Computed values

NbVCN (P3m1, #156) by DFT-PBEsol → direction-averaged ρλ 9.748 10⁻¹⁶ Ω m², resistivity–mean free path product in the basal plane 9.871 10⁻¹⁶ Ω m², c-axis resistivity–mean free path product 9.511 10⁻¹⁶ Ω m², Voigt-Reuss-Hill Poisson ratio ν_VRH 0.288, polycrystalline P-wave velocity 8.534 km/s, v_t (polycrystal) 4.654 km/s